formula  symmetry  system  experiment  method  remark  result
Ni3ZnC  Pm-3m  -  -  r2SCAN meta-GGA  -  E_f -0.05 eV atom⁻¹
Ag2CuTeS4  I-4  -  -  r2SCAN meta-GGA  -  bare Drude plasma energy 1.79 eV; minimum Drude plasma frequency over polarization directions 1.48 eV; lowest plasmon energy ħω_pl 15.05 eV; solar energy absorption of an opaque layer 66 %; visible light transmittance of a 10 nm film 37 %; hyperbolic spectral bandwidth Δ(ħω) 0.00 eV
HfZrAs  P-62m  -  -  r2SCAN meta-GGA  -  lightness (L*) 84; CIE 1976 a* coordinate -5; b* value 13; C* (CIELAB color) 14
Sc3Ir2Tl  P4/mmm  -  -  HSE06 hybrid DFT  -  calculated E_g 0.00 eV
MgZr5In3  P63/mcm  -  -  r2SCAN meta-GGA  -  calculated E_g 0.00 eV
VAl8  I4/mmm  -  -  optB86b-vdW  -  near-Fermi-level density of states (DOS, window half-width ≈ 0.2 eV) 0.614 states/eV per atom; near-E_F spin polarization 4.53 %; largest on-site spin moment 0.664 μ_B
GaSe  C2/m  -  GaSe (hexagonal, P63/mmc): density = 5.03 g/cm³  r²SCAN+rVV10  -  energy above the ground-state hull 78 meV per atom; energy of cohesion 3.47 eV atom⁻¹; crystallographic density D_x 4.94 g/cm^3
ordered SnSe0.5Te0.5  -  nanosheet, biaxial strain ε_∥ = -1%  -  DFT (PBEsol)  -  CBM depth below vacuum 3.50 eV
SrRhGe2  Cmcm  -  -  r2SCAN meta-GGA  -  elastic constant C44 39.4 GPa; elastic constant C55 23.6 GPa; elastic constant C66 29.3 GPa
1L-WSTe/1L-gallium selenide  -  -  -  r²SCAN+rVV10 with HSE06 band edges  this method failed a lab check: barrier for holes  valence-band edge of the bottom layer above that of the top layer -1.667 eV
VZrCN  R-3m  -  -  PBEsol+DMFT  -  maximum PM-phase persistent d-shell moment 0.268 μ_B; largest instantaneous d-shell magnetic moment 1.774 μ_B; quasiparticle mass renormalization 1.309
CsNa3Li12Ge4O16  I4/m  conduction electrons  -  HSE06+SOC  -  thermopower at 900 K for a doping level of 1e+18 cm⁻³ -546 μV/K; thermopower at 900 K for a doping level of 1e+19 cm⁻³ -349 μV/K; thermopower at 900 K for a doping level of 1e+20 cm⁻³ -166 μV/K
Sr3FeScO6  R-3c  absolute temperature 300 K  -  r²SCAN+U  -  frequency at 50% cumulative lattice thermal conductivity 81 cm^-1; frequency at 90% cumulative lattice thermal conductivity 308 cm^-1
CaCr2(PO4)2  P-1  -  -  HSE06 hybrid DFT  -  magnitude of the largest Cr magnetic moment within atomic spheres 3.15 μ_B
ScTaZr6  P-6m2  -  -  PET-OMat-S (machine-learned potential)  -  stiffness matrix element C44 27.76 GPa; Poisson's ratio (Voigt–Reuss–Hill average) 0.344; longitudinal sound velocity v_l (polycrystalline) 4.392 km/s; transverse acoustic velocity v_T in polycrystalline form 2.145 km/s; Debye temperature (elastic) 253.6 K
In7HfO12  R-3  -  -  r2SCAN meta-GGA  -  calculated E_g 0.00 eV
Sr2ScGaO5  Cmc21  -  -  r²SCAN shifted to the HSE06 gap  -  real part of the refractive index for E ∥ a at 589 nm 1.93; index of refraction for b-polarized light (589 nm) 1.91; c-axis refractive index at 589 nm 1.88
SrLa2YIr  P4/mmm  -  -  r2SCAN meta-GGA  -  interband imaginary permittivity ε″ at 3 eV 9.1; interband imaginary permittivity ε″ at 5 eV 4.5
CuO  C2/m  -  -  HSE06 hybrid DFT  -  calculated E_g 1.67 eV
wurtzite AlN  P63mc  Hf on Al's site next to S on N's site  -  PBE0  -  association energy for Hf_Al (q = +1) + S_N (q = +1) → (Hf_Al–S_N) (q = +2) (positive if bound) -0.77 eV; association energy for Hf_Al (q = 0) + S_N (q = +1) → (Hf_Al–S_N) (q = +1) (positive if bound) 0.36 eV; association energy for Hf_Al (q = 0) + S_N (q = 0) → (Hf_Al–S_N) (q = 0) (positive if bound) 1.03 eV
PuP2H8Cl6  Fm-3m  -  -  r²SCAN+rVV10  -  average Pu Bader charge 2.18 e; average P Bader charge 2.62 e; average H Bader charge -0.45 e; average Cl Bader charge -0.64 e
CaSiO3-walstromite  -  vacancy on the Ca sublattice, atomic position 2i: 0.41, 0.77, 0.35  -  r²SCAN with HSE06 band edges  -  no. of unpaired electrons for defect charge 0 0.00; no. of unpaired electrons for defect charge -1 1; no. of unpaired electrons for defect charge -2 0.00
BaTb2S4  Pnma  substitutional F impurity at the S site, Wyckoff position 4c at (0.48, 0.25, 0.28), growth conditions giving the defect its lowest formation energy  -  r²SCAN+rVV10 with HSE06 band edges  -  formation energy at the VBM for charge state +1 -1.56 eV; formation energy at the VBM for charge state 0 0.98 eV
Na3NdTb2Se6  C2/m  -  -  r²SCAN+rVV10  4f levels left out  energy above the ground-state hull 2 meV per atom; crystallographic density D_x 5.39 g/cm^3
Ba2CaO3  P-3m1  holes  -  r²SCAN+SOC  -  thermopower at 600 K for a doping level of 1e+18 cm⁻³ 837 μV/K; thermopower at 600 K for a doping level of 1e+19 cm⁻³ 639 μV/K; thermopower at 600 K for a doping level of 1e+20 cm⁻³ 441 μV/K; thermopower at 600 K for a doping level of 1e+21 cm⁻³ 247 μV/K
ThNI  P4/nmm  interstitial H atom  -  HSE06 hybrid DFT  -  (+1/-1) CTL above the VBM 2.49 eV; (+1/-1) CTL below the CBM 1.23 eV
TaOBr3  P42/mnm  -  -  DD-RSH-CAM with spin-orbit coupling  -  calculated lowest direct band-to-band transition energy minus band gap in DD-RSH-CAM 0.00 eV
orthorhombic ZnCl2  -  -  -  r²SCAN+rVV10  -  elastic constant C11 32.8 GPa; elastic constant C12 13.1 GPa; elastic constant C13 7.2 GPa; elastic constant C22 20.6 GPa; elastic constant C23 7.6 GPa; elastic constant C33 37.3 GPa
PdInF6  P-1  uniaxial strain ∥ [100]: -2.4%  -  r2SCAN meta-GGA  -  V/N 13.4 Å3/atom
a-Hf2Si2N2O5  -  interstitial Ag atom, site-averaged  -  HSE06 hybrid DFT  this method failed its lab check in oxides; a learned potential made the glass  effective U for charge state 0 0.00 eV
Pt5PbSi  P4/mmm  neutral Pb self-interstitial, pure-element reservoirs, 28-atom supercell  -  WC  doubtful: it includes the strain energy of another functional's geometry  formation energy 4.00 eV
La4O3Br4  Pmm2  -  -  r²SCAN+SOC  -  valence-band spin-splitting energy 0.00 meV; conduction-band spin splitting Δ_c 0.00 meV